Within DFT (r2SCAN), La3RuPb (P63/mmc) is found to have a unit cell volume (10 atoms) of 301.8 Å³.

Nb3MoSi8 (P2/m) was studied in DFT-PBE, where its unit cell volume equals 174.2 Å³ and its number of formula units Z equals 1.

Ti2GeO6 (#5) was studied in SevenNet-0 (machine-learned potential), where its unit cell volume (18 atoms) equals 330.9 Å³.

Si4CGe3 (Amm2) was studied in SevenNet-0 (machine-learned potential), where its unit cell volume equals 299.1 Å³ and its number of formula units Z equals 2.

Ta2CuPdAl2 (#12) was studied in AM05, where its unit cell volume (12 atoms) equals 176.4 Å³.

Within DFT-PBEsol, ordered Sc0.5Al0.5N (#166) is found to have a unit cell volume (hexagonal axes, 12 atoms) of 117.1 Å³ and a volume per atom of 9.758 Å³.

Within PET-OMat-S (machine-learned potential), NiGeN2 (#194) is found to have a unit cell volume (Z = 2) of 83.87 Å³ and a volume per atom of 10.48 Å³.

Within DFT (LDA), Sn2ZnN (P63/mmc) is found to have a unit cell volume of 137.8 Å³ and a number of atoms in the cell of 8.

Within r2SCAN+rVV10, Ru3PdGa4 (Pmmm) is found to have a unit cell volume of 108.2 Å³ and a number of atoms in the cell of 8.

Within DFT (r2SCAN), Pb3SnO (#221) is found to have a unit cell volume of 128.2 Å³ and a number of formula units Z of 1.

TiRuO3 (R3c) was studied in vdW-DF2, where its unit cell volume (hexagonal axes) equals 334.7 Å³ and its number of formula units Z equals 6.

Hf2TiGeO8 (P2) was studied in PBE+U, where its unit cell volume equals 153.9 Å³ and its number of atoms in the cell equals 12.

Within Stillinger-Weber (force field), Zn4S3Se (#156) is found to have a unit cell volume of 164.8 Å³ and a number of formula units Z of 1.

Zn2CoTa2O8 (C2/c) was studied in DFT (r2SCAN), where its unit cell volume equals 637.5 Å³ and its number of atoms in the cell equals 52.

Rb3YF6 (I4/mmm) was studied in DFT (r2SCAN), where its unit cell volume (Z = 2) equals 469.6 Å³ and its volume per atom equals 23.48 Å³.

Sn7Pb7Si2 (#156) was studied in SevenNet-l3i5 (machine-learned potential) (remark: doubtful: it relaxed to a cell whose proportions differ from the given one's by over 8%), where its unit cell volume equals 599.2 Å³, its number of formula units Z equals 1 and its volume per atom equals 37.45 Å³.

In2Ga2BAs5 (#119) was studied in DFT (r2SCAN), where its unit cell volume (20 atoms) equals 458.6 Å³ and its volume per atom equals 22.93 Å³.

Within EAM (force field), W5Mo (#65) is found to have a unit cell volume (12 atoms) of 190.1 Å³.

TlAlSiO4 (#14) was studied in DFT (r2SCAN), where its unit cell volume equals 421.7 Å³ and its number of atoms in the cell equals 28.

Within DFT (r2SCAN), CsAu4 (Cmcm) is found to have a unit cell volume (Z = 4) of 670.6 Å³.

Cs2LiCoF6 (R-3m) was studied in MACE-MPA-0 (machine-learned potential), where its unit cell volume (hexagonal axes, Z = 6) equals 1043 Å³.

Within CHGNet 0.3.0+D3(BJ) (machine-learned potential), Li5Cl4Br (#71) is found to have a unit cell volume of 335.7 Å³ and a number of formula units Z of 2.

filled skutterudite CeRu4P12 was studied in r2SCAN+D3, where its unit cell volume equals 517.1 Å³ and its number of formula units Z equals 2.

Within MACE-MPA-0 (machine-learned potential), VFe2Pt2 (#12) is found to have a unit cell volume (10 atoms) of 137.3 Å³ and a volume per atom of 13.73 Å³.